DFT results

formula, symmetry, method, remark, result
Cd₂AsBr, #156, PET-OMat-S (machine-learned potential), -, cell volume V 132.8 Å³; number of formula units Z 1
tetragonal WSi₂, #139, DFT-PBE, -, conventional cell volume (Z = 2) 81.93 Å³
CaCdTaN₃, #9, r²SCANh, -, conventional cell volume (Z = 4) 381.6 Å³
Ga₂S₂Se, #44, DFT-PBE, -, cell volume 239.8 Å³; number of formula units Z 2; volume per atom 23.98 Å³
SnTe, #63, optB86b-vdW, -, volume of the unit cell 252.7 Å³; number of atoms in the cell 8
Ba₂Cd(BO₃)₂, #12, DFT-r2SCAN, -, unit cell volume (22 atoms) 300.3 Å³; volume per atom 13.65 Å³
Sr₃V₅O₁₂, #230, r²SCAN+U, -, unit-cell volume (160 atoms) 2061 Å³; volume per atom 12.88 Å³
PbSnO3, C2/m, DFT-HSE06, -, unit cell volume 300.9 Å³; number of atoms in the cell 20
WMo₂Se₆, #187, GFN1-xTB (tight binding), doubtful: it relaxed to a cell whose proportions differ from the given one's by over 8%, cell volume (Z = 1) 181.0 Å³
Nb3Si, Pm-3m, SevenNet-l3i5 (machine-learned potential), -, volume of the unit cell 68.15 Å³; number of atoms in the cell 4
W₂RuB, #63, DFT-r2SCAN, -, unit cell volume 202.7 Å³; number of formula units Z 4; volume per atom 12.67 Å³
ZrTiVN₃, #156, DFT-r2SCAN, -, unit-cell volume (Z = 1) 60.48 Å³
C₂₀H₂₈N₂O₄, #2, r²SCAN+rVV10, -, unit cell volume (54 atoms) 446.0 Å³
MoCr, Cmmm, PET-OMat-S (machine-learned potential), -, unit cell volume 55.28 Å³; number of formula units Z 2
Mg₂SiS₄, #227, r²SCAN+rVV10, -, unit cell volume (56 atoms) 1042 Å³
Zn₃Se₂Te, #164, PET-OMat-S (machine-learned potential), -, volume of the unit cell (Z = 1) 125.9 Å³
FeRu₈, #139, DFT-r2SCAN, -, unit-cell volume 242.1 Å³; number of atoms in the cell 18; volume per atom 13.45 Å³
Na₂TiN₂, #164, DFT-HSE06, -, cell volume (5 atoms) 74.97 Å³
CuCr₄VS₈, #216, DFT-PBE, not the ground state, unit cell volume 988.7 Å³; number of formula units Z 4
MgPd5, Cmmm, vdW-DF-cx, -, cell volume 178.4 Å³; number of formula units Z 2; volume per atom 14.87 Å³
YGa₂ScN₄, #25, DFT-HSE06, -, volume of the unit cell (Z = 1) 109.6 Å³; volume per atom 13.70 Å³
MgSiO3, R32, SCAN, -, volume of the unit cell (hexagonal axes) 257.7 Å³; number of formula units Z 6
Y₁₂Co₆Pb, #204, DFT-r2SCAN, -, unit cell volume 924.9 Å³; number of atoms in the cell 38; volume per atom 24.34 Å³
alpha-Zr, #194, AM05, -, volume of the conventional unit cell 45.01 Å³; number of atoms in the cell 2; volume per atom 22.51 Å³
NbW, Pmm2, DFT-r2SCAN, -, unit cell volume (8 atoms) 137.4 Å³
Ca₂SbSe, #12, r²SCAN+rVV10, -, unit-cell volume (Z = 2) 227.5 Å³
MoB₃, #166, DFT-PBEsol, -, cell volume (hexagonal axes) 217.2 Å³; number of formula units Z 6
TaPtAl, #194, DFT-HSE06, -, cell volume V 94.44 Å³; number of atoms in the cell 6
Zr3Si3N8, R-3m, optB86b-vdW, -, "volume of the unit cell (hexagonal axes, 42 atoms) 461.3 Å³"
WPdPt, Cmcm, DFT-r2SCAN, -, volume of the unit cell (12 atoms) 179.8 Å³
MoCo₂PtSi₅, #8, DFT-PBEsol, -, unit cell volume (18 atoms) 252.2 Å³
rhombohedral GdOF, -, DFT-r2SCAN, -, unit cell volume (hexagonal axes) 248.8 Å³; number of atoms in the cell 18